DFT results

When the point defect Br_S in Ac4TeSeS4 in P-3m1 is calculated with a hydrogen-like model (on r²SCAN+rVV10's band mass) (remark: a hydrogen-like estimate), the HSE06 depth of the defect's deepest level from the nearer band edge is 0.04 eV and the Br donor level below the conduction band minimum (HSE06) is 0.04 eV.